| Crystal | Functional | Conventional cell volume [Å³] | Number of formula units Z |
|---|---|---|---|
| CaCl2-type O2V | MACE-MPA-0 (machine-learned potential) | 62.04 | 2 |